First-principles data

When RaAuO2 in C2/m, No. 12 is calculated with r2SCAN, the electron effective mass m* is 1.30 m0.
We ran PBEsol on Y2Co2Zn in Immm, No. 71 and found that its theoretical energy gap is 0.00 eV.
When Ba2NiAlN3 in Cmcm, No. 63 is calculated with r2SCAN, the maximum on-site magnetic moment is 1.03 μB, the saturation magnetisation μ_0M_s is 0.00 T and the energetic preference for ferromagnetism over the lowest-lying alternative ordering is -19 meV per magnetic atom.
We ran r2SCAN+rVV10 on Y5In2Te2 in Cmce, No. 64 and found that its ħω_p is 1.46 eV, its rms Fermi velocity ⟨v_F²⟩^(1/2) is 2.40 ×10⁵ m/s, its resistivity–mean free path product (ρλ) is 59.8 ×10⁻¹⁶ Ω m², its ħω_p,min is 1.32 eV, its highest plasma frequency ωp in any direction is 1.52 eV and its ρ0λ along the best axis is 52.1 ×10⁻¹⁶ Ω m².
We ran r2SCAN on Zn2As2O7 in C2/c and found that its effective mass of electrons at an angle of 7° to [101] is 0.33 m0 and its electron effective mass perpendicular to that direction is 0.35 m0.
When a (10-10) slab of 2H delafossite silver indium oxide (AgO2 termination above 2 In) is calculated with r2SCAN, the E_surf is 0.83 J/m^2.
When VWMn4 in F-43m is calculated with r2SCAN, the Curie-Weiss temperature θCW is -956 K.
When C4H8Li2O8 in P-1, No. 2 is calculated with r2SCAN + spin-orbit coupling, the magnitude of the valence-band spin splitting is 0.00 meV, the linear spin-splitting coefficient for holes is 0.00 eV Å, the spin-orbit-induced spin splitting in the conduction band is 0.00 meV and the linear spin-splitting coefficient of the conduction band is 0.00 eV Å.
When Ti2MnFePt2Ga2 in P-4m2, No. 115 is calculated with r2SCAN + spin-orbit coupling, the local orbital moment on Ti for spin quantisation along the c axis is -0.006 μB and the Ti orbital moment for magnetization along the a axis is 0.002 μB.
We ran r2SCAN+rVV10 on a-Ge23Sb47Te30 (remark: a learned potential made the glass; its conductivities tend to be high) and found that its glass-limit thermal conductivity at 300 K from Cahill's formula is 0.29 W m⁻¹ K⁻¹, its Cahill minimum lattice thermal conductivity κ_min at high temperature is 0.30 W m⁻¹ K⁻¹, its longitudinal speed of sound is 2.57 km s⁻¹ and its transverse elastic wave velocity is 1.42 km s⁻¹.
When the (001) surface of Mo3Sn in P4/nmm is calculated with r2SCAN, the WF is 4.72 eV.
We ran r2SCAN+rVV10 on vanadyl trifluoride (VOF3) in P1, No. 1 and found that its effective mass of electrons at an angle of 20° to [1−1−1] is 16 m0 and its effective mass of electrons at an angle of 32° to [11−1] is 32 m0.
We ran WC on AuAs in P2_1/m, No. 11 and found that its theoretical energy gap is 0.00 eV.
We ran r2SCAN + spin-orbit coupling on Tl2In2SnCl6 in C2/m, No. 12 and found that its magnitude of the valence-band spin splitting is 0.00 meV, its linear spin-splitting coefficient for holes is 0.00 eV Å, its spin-orbit-induced spin splitting in the conduction band is 0.00 meV and its linear spin-splitting coefficient of the conduction band is 0.00 eV Å.
We ran LDA on the (100) surface of Ti5InBi2 in I4/mcm (10.6 Å film) and found that its electronic DOS in a window of about ±0.2 eV centered on the Fermi energy is 1.211 states/eV per atom.
When NiCu2Al6 in Immm, No. 71 is calculated with r2SCAN, the Im ε_inter at ħω = 3 eV is 28 and the Im ε_inter at ħω = 5 eV is 5.5.